Simulation summary

With HSE06 + SOC, we obtain for positive charge carriers (holes) in ordered Mg0.8Cd0.2S (I-4m2) a largest ratio of power factor to scattering time at 300 K of 15 ×10¹⁰ W/(m K² s), a largest ratio of power factor to scattering time at 600 K of 30 ×10¹⁰ W/(m K² s) and a largest ratio of power factor to scattering time at 900 K of 41 ×10¹⁰ W/(m K² s).
With r2SCAN, we obtain for the (001) face of AgPdSc2 (P4/mmm) (top layer Sc, then Pd) a work function φ of 3.34 eV.
Calculations on ordered Hf0.5Zr0.5Ag2 (P4/mmm) with r2SCAN yield a N(EF) including spin-orbit coupling of 0.31 per eV per atom.
With r2SCAN, we obtain for Cu2CdGeSe3S (Cm) a magnetization M of 0.00 μB per atom.
With r2SCAN, we obtain for Al2GeO4F2 (Pnma) an O rms displacement from equilibrium along a, ⟨u_a²⟩^(1/2), at 298 K of 0.067 Å, an rms displacement of O along the b axis at 298 K of 0.063 Å, a root-mean-square displacement of oxygen along the c axis at 298 K of 0.070 Å, a F rms displacement from equilibrium along a, ⟨u_a²⟩^(1/2), at 298 K of 0.082 Å, an rms displacement of F along the b axis at 298 K of 0.080 Å and a root-mean-square displacement of fluorine along the c axis at 298 K of 0.080 Å.
Calculations on AgCoLa (Pmma) with r2SCAN yield a main component Vzz of the EFG tensor at La of -3.99 ×10²¹ V/m², an asymmetry parameter of the electric field gradient at La of 0.64, a magnitude of the La quadrupole coupling constant of 19.9 MHz, a maximum lanthanum nuclear quadrupole resonance (NQR) frequency of 4.07 MHz, a main component Vzz of the EFG tensor at Co of -1.07 ×10²¹ V/m² and an asymmetry parameter of the electric field gradient at Co of 0.08.
With r2SCAN + SOC, we obtain for ThGeS (I4/mmm) (remark: The undoped crystal's own electrons and holes change the coefficient by 10 μV/K or more up to 10²¹ per cm³ at 300 K, up to 10²¹ at 600 K and up to 10²¹ at 900 K, and the second set's often at heavier doping and lower temperature too. Those values hang on the overlap, and on giving electrons and holes the same relaxation time. r2SCAN can close a real gap. HSE06 gives these bands no gap) an a-axis electrical conductivity per relaxation time σ/τ of the undoped material at 300 K of 550 ×10¹⁸ per Ω m s, an a-axis electrical conductivity per relaxation time σ/τ of the undoped material at 600 K of 510 ×10¹⁸ per Ω m s, an a-axis electrical conductivity per relaxation time σ/τ of the undoped material at 900 K of 490 ×10¹⁸ per Ω m s, a σcc/τ at zero doping and T = 300 K of 33 ×10¹⁸ per Ω m s, a σcc/τ at zero doping and T = 600 K of 32 ×10¹⁸ per Ω m s and a σcc/τ at zero doping and T = 900 K of 31 ×10¹⁸ per Ω m s.
Calculations on LaI2Cl (Cmcm) with r2SCAN+rVV10 shifted to the HSE06 gap yield an index of refraction for a-polarized light (589 nm) of 2.20, an index of refraction for b-polarized light (589 nm) of 2.10 and a refractive index along the c axis at 589 nm of 2.28.
With r2SCAN, we obtain for a Se substitutional on B in FeW2B2 (P4/mbm) (substitution level 1/12) a density of states within about 0.4 eV of the Fermi energy of 0.467 states/eV per atom, a spin polarization near EF of -6.36 %, a M_tot per cell of 12.81 μB and a largest local magnetic moment (spin contribution) of 2.135 μB.
Calculations on Nb3LaO9 (C2) with r2SCAN shifted to the HSE06 gap yield a long-wavelength index of refraction of 2.19, an ε_inf of 4.81, a n(589 nm) of 2.27, a long-wavelength refractive-index anisotropy of 0.036, a birefringence value (Δn) at λ = 589 nm of 0.042 and a reciprocal dispersive power of 21.
With r2SCAN, we obtain for InY (Cmcm) a width of the hyperbolic region of 0.00 eV and an average interband ε₂ between 800 and 2500 nm of 23.
Calculations on Au4Mo (R-3m) with PBEsol yield a wavenumber of the lowest-lying optical phonon at the Brillouin zone centre (negative if imaginary) of 32.09 cm-1.
With r2SCAN+D4, we obtain for Sc3Ta2S10 (C2/m) an E_f of -1.56 eV per atom.
With r2SCAN, we obtain for Cr2ZrS4 (C2/m) (at 600 K) (remark: metallic, and in good metals electrons carry most of the heat; the lattice part leaves out scattering by electrons, so may be too high) a lattice thermal conductivity along the a axis within a single 100 nm grain of 1.6 W/(m K), an intragrain lattice thermal conductivity along b for a grain size of 100 nm of 2.2 W/(m K) and a κL ∥ c (within one 100 nm grain) of 1.4 W/(m K).
With HISS, we obtain for SnNi3 (I4/mmm) (biaxial ε∥ = -3%, (110) plane) (remark: without LO-TO splitting) a highest-frequency Γ mode without LO–TO splitting of 278 cm-1.
With r2SCAN, we obtain for LaAuIn2 (I4/mmm) a mean La Bader volume of 22.2 Å^3, a mean Au Bader volume of 25.6 Å^3 and a mean In Bader volume of 27.3 Å^3.
Calculations on In2Rh (Cmc2_1) (-3% uniaxial deformation along [001]) with r2SCAN yield a density of states within about 0.2 eV of the Fermi energy of 0.433 states/eV per atom, an energy difference ΔE with respect to the unstrained lattice of 3.844 meV atom⁻¹ and a uniaxial stress (+ tensile, − compressive) of -1.816 GPa.
Calculations on Tm2TeS2 (Immm) (temperature: 300) with Boltzmann equation in r2SCAN+rVV10 yield a BTE-calculated mean phonon thermal conductivity κph at 300 K using the r²SCAN functional of 4.37 W/(m K), a lowest directional κL at 300 K (r2SCAN, phonon BTE) of 2.59 W/(m K), a ratio of maximum to minimum directional lattice thermal conductivity at 300 K from the Boltzmann transport equation with the r2SCAN functional of 2.18, a mean relative phonon linewidth at 300 K (dispersion-corrected r2SCAN) of 4.5 % and an off-diagonal fraction κOD/κL at 300 K (BTE, r2SCAN) of 1.86 %.
Calculations on AlAsS4 (I-4) with r2SCAN+rVV10 yield a magnitude of the As quadrupole coupling constant of 0.451 MHz, a maximum arsenic nuclear quadrupole resonance (NQR) frequency of 0.226 MHz, a main component Vzz of the EFG tensor at S of 21.0 ×10²¹ V/m², an asymmetry parameter of the electric field gradient at S of 0.52, a magnitude of the S quadrupole coupling constant of 35.2 MHz and a maximum sulfur nuclear quadrupole resonance (NQR) frequency of 18.4 MHz.
With r2SCAN+rVV10 and r2SCAN, we obtain for 2H-MoS2 a Fröhlich coupling constant α for holes of 0.009, a h⁺ polaron binding energy of 0.42 meV, a h⁺ polaron eff. mass of 0.77 m0 and an average longitudinal optical (LO) phonon energy of 49 meV.
With r2SCAN, we obtain for a neutral Pt vacancy in Al2Pt3Sr (P6/mmm) (Pt-rich regime) an E_form of 2.54 eV.
Calculations on PtCo3Sc4 (R-3m) with r2SCAN yield an Im ε_inter at ħω = 3 eV of 16 and an Im ε_inter at ħω = 5 eV of 9.8.
With r2SCAN, we obtain for largely disordered Tl3Tc on amorphous HfO2 with 2 O/nm² between them (remark: a learned potential made the glass; this method failed its lab check) an effective metal work function of 4.414 eV.
With r2SCAN, we obtain for TcMg3N4 (P-1) an atomic volume of 10.1 Å^3/atom.
Calculations on KPO3NH3 (P2_1/c) (calculated at 300 K) with r2SCAN yield a 50% quantile of the κL-weighted phonon frequency distribution of 56 cm-1 and a 90% quantile of the κL-weighted phonon frequency distribution of 133 cm-1.
Calculations on In4Ni4La3 (Immm) with r2SCAN yield a DOS(EF) of 0.55 per eV per atom.
With r2SCAN+rVV10, we obtain for UBi2 (P4/nmm) a per-atom electron population of the occupied U(6d) states of 2.6, a per-atom electron population of the occupied U(5f) states of 3.0, a DOS-weighted average of E − EF over occupied U 5f states of -0.66 eV, a per-atom electron population of the occupied Bi(6s) states of 1.6, a DOS-weighted average of E − EF over occupied Bi 6s states of -10.65 eV and a per-atom electron population of the occupied Bi(6p) states of 3.2.
Calculations on Bi3AlMo2O12 (C2/c) with r2SCAN shifted to the HSE06 gap yield a photon energy hν at the 1 per micron onset of direct absorption of 3.83 eV, a computed onset–gap separation (E_onset − E_gap) of 0.04 eV, a photon energy hν at the 10 per micron onset of direct absorption of 3.88 eV, a direct absorption coefficient at 589 nm of 0.00 per μm and a theoretical maximum power conversion efficiency of a 0.5 μm thick solar cell from direct absorption of 0.2 %.
With r2SCAN, we obtain for YCeS3 (Pnma) an E_f of -2.42 eV per atom.
Calculations on IrNi14Cr (Amm2) with r2SCAN yield a DOS(EF) of 1.10 per eV per atom.
Calculations on Ni5Hf (F-43m) with OFR2 yield a magnetization M of 0.00 μB per atom.
Calculations on AlAgRb2As2 (Ibam) with r2SCAN+rVV10 yield an effective electron mass in the c direction of 0.14 m0, an electron effective mass along a of 0.18 m0 and a conduction-band effective mass along b of 0.18 m0.